Computed values

1. Cmce BaSiN2(010) on Cmcm Sr2Ta2O7(010): r2SCAN+rVV10 with HSE06 band edges E_v(BaSiN2) - E_v(Sr2Ta2O7) 3.28 eV, E_c(BaSiN2) - E_c(Sr2Ta2O7) 3.06 eV
2. orthorhombic InGaN2 (010) [wurtzite (10-10)]/trigonal Tm2O2S (0001) junction: r2SCAN+rVV10 with HSE06 band edges (remark: 4f levels left out) E_v(InGaN2) - E_v(Tm2O2S) 0.35 eV, E_c(InGaN2) - E_c(Tm2O2S) -2.19 eV
3. cubic CaTe (100)/cubic Ar (100) junction, fit 2: r2SCAN+rVV10 with HSE06 band edges E_v(CaTe) - E_v(Ar) 6.55 eV, E_c(CaTe) - E_c(Ar) -1.84 eV
4. Pnma MoO3(100) on P21/m V2O5(001): r2SCAN+rVV10 with HSE06 band edges E_v(MoO3) - E_v(V2O5) 0.299 eV, E_c(MoO3) - E_c(V2O5) 0.669 eV
5. P63/mmc TlInS2(10-12) on Pm-3m SrTiO3(100), fit 3: r2SCAN+rVV10 with HSE06 band edges E_v(TlInS2) - E_v(SrTiO3) 1.75 eV, E_c(TlInS2) - E_c(SrTiO3) -0.804 eV
6. orthorhombic LaGaO3 (001)/orthorhombic GdScO3 (100) junction: r2SCAN+rVV10 with HSE06 band edges (remark: 4f levels left out) E_v(LaGaO3) - E_v(GdScO3) -0.122 eV, E_c(LaGaO3) - E_c(GdScO3) -0.901 eV
7. cubic Li2S (111)/tetragonal Pr2O2Te (101) junction: r2SCAN+rVV10 with HSE06 band edges (remark: 4f levels left out) E_v(Li2S) - E_v(Pr2O2Te) -1.47 eV, E_c(Li2S) - E_c(Pr2O2Te) 0.610 eV
8. P-4m2 InGaSb2(100) [zincblende (110)] on F-43m ZnSe(110): r2SCAN+rVV10 with HSE06 band edges E_v(InGaSb2) - E_v(ZnSe) 1.32 eV, E_c(InGaSb2) - E_c(ZnSe) -0.911 eV
9. chalcopyrite MgGeAs2 (101)/tetragonal CuInSe2 (101) junction, fit 2: HSE (remark: this method missed its lab check) E_v(MgGeAs2) - E_v(CuInSe2) 0.39 eV, E_c(MgGeAs2) - E_c(CuInSe2) 1.18 eV
10. palmierite-type Sr3V2O8 (0001)/cubic SrTiO3 (100) junction, fit 2: r2SCAN+rVV10 with HSE06 band edges E_v(Sr3V2O8) - E_v(SrTiO3) -0.618 eV, E_c(Sr3V2O8) - E_c(SrTiO3) 1.28 eV
11. orthorhombic MgGeN2 (100)/rhombohedral RbNdS2 (10-11) junction: r2SCAN+rVV10 with HSE06 band edges (remark: 4f levels left out) E_v(MgGeN2) - E_v(RbNdS2) -0.69 eV, E_c(MgGeN2) - E_c(RbNdS2) 0.40 eV
12. tetragonal Cu2ZnSiTe4 (001)/tetragonal AgAlSe2 (101) junction: r2SCAN+rVV10 with HSE06 band edges E_v(Cu2ZnSiTe4) - E_v(AgAlSe2) 0.91 eV, E_c(Cu2ZnSiTe4) - E_c(AgAlSe2) -0.53 eV